DFT results

Sb2Te(0001)/ferroelectric orthorhombic HfO2(100) interface by r2SCAN+rVV10 with HSE06 band edges (remark: this method failed a lab check: a barrier's change between two metals on one substrate) -> electron injection barrier 1.93 eV, hole injection barrier 4.11 eV
Sb-for-Si substitution at the TiSi2(010)/Si(001) interface, TiSi2 in the C54 phase, areal density 1.35 × 10¹⁴ cm⁻² by HSE06 (remark: an idealized interface; the same calculation in r2SCAN failed its lab check) -> Φ_Bn 0.26 eV, φ_B,p 0.89 eV
Hf2S(0001)/hexagonal BN(0001) interface by r2SCAN+rVV10 with HSE06 band edges (remark: this method failed a lab check: a barrier's change between two metals on one substrate) -> electron injection barrier 2.05 eV, hole injection barrier 3.47 eV
Nb(110)/As2Te3(201) interface by r2SCAN+rVV10 with HSE06 band edges (remark: this method failed a lab check: a barrier's change between two metals on one substrate) -> electron injection barrier 0.24 eV, hole injection barrier 0.42 eV
RhO2 on a 4H-SiC(000-1) substrate by r2SCAN with HSE06 band edges (remark: this method failed its lab check) -> electron injection barrier 2.44 eV, hole injection barrier 0.70 eV
PdTe2(0001)/RuAs2(010) interface by r2SCAN+rVV10 with HSE06 band edges (remark: this method failed a lab check: a barrier's change between two metals on one substrate) -> electron injection barrier 0.04 eV, hole injection barrier 0.95 eV
Pd(111)/AgCd2GaS4(100) interface by r2SCAN+rVV10 with HSE06 band edges (remark: this method failed a lab check: a barrier's change between two metals on one substrate) -> electron injection barrier 0.532 eV, hole injection barrier 1.69 eV
Hf2Ga3 on 3C-SiC(001) by r2SCAN with HSE06 band edges (remark: this method failed its lab check) -> electron injection barrier 0.42 eV, hole injection barrier 1.80 eV
V(100)/Cu2HgSiTe4(001) interface by r2SCAN+rVV10 with HSE06 band edges (remark: this method failed a lab check: a barrier's change between two metals on one substrate) -> electron injection barrier 0.59 eV, hole injection barrier 0.10 eV
Ni3S2(10-11)/Cu2CdGeS4(010) interface by r2SCAN+rVV10 with HSE06 band edges (remark: this method failed a lab check: a barrier's change between two metals on one substrate) -> electron injection barrier 0.492 eV, hole injection barrier 1.21 eV
ZrTe(10-10)/Mg2Sn(110) interface by r2SCAN+rVV10 with HSE06 band edges (remark: this method failed a lab check: a barrier's change between two metals on one substrate) -> electron injection barrier 0.164 eV, hole injection barrier -0.123 eV
TiCo3 on a Si(111) substrate by r2SCAN with HSE06 band edges (remark: this method failed its lab check) -> electron injection barrier 0.56 eV, hole injection barrier 0.56 eV
Ta(110)/InAs(110) interface by r2SCAN+rVV10 with HSE06 band edges (remark: this method failed a lab check: a barrier's change between two metals on one substrate) -> electron injection barrier -0.314 eV, hole injection barrier 0.605 eV
NiSb on a BeTe(110) substrate by r2SCAN with HSE06 band edges (remark: this method failed a lab check: a barrier's change between two contacts on one III–V crystal; this method failed a lab check: a barrier's change between two nitrides or other such compounds on Si or Ge) -> electron injection barrier 1.76 eV, hole injection barrier 0.65 eV
Y5Ge3 on a CdZnTe2(110) substrate by r2SCAN with HSE06 band edges (remark: this method failed its lab check) -> electron injection barrier 0.19 eV, hole injection barrier 1.29 eV
FePd(001)/orthorhombic perovskite BaTiO3(010) interface by r2SCAN+rVV10 with HSE06 band edges (remark: this method failed a lab check: a barrier's change between two metals on one substrate) -> electron injection barrier 0.14 eV, hole injection barrier 3.37 eV